[PBEsol] AuCo₂Fe₂Ti in Imm2, orthorhombic, +2% isotropic strain within the (001) plane (remark: doubtful): lowest optical-branch frequency at the BZ center (negative for an imaginary mode) = 119.6 1/cm